r2SCAN on a learned potential's paths run on Ga7AlO12 [#2], Al vacancy (V(Al)) diffusion, ion charge: 3, path: the easiest finished: diffusion barrier along a path using only the mobile ion's own lattice sites = 4.90 eV